Calculated properties

- amorphous SiPAlOx (Si:P:Al = 82:13:5): DFT-r2SCAN (remark: a learned potential made the glass) static dielectric constant 3.937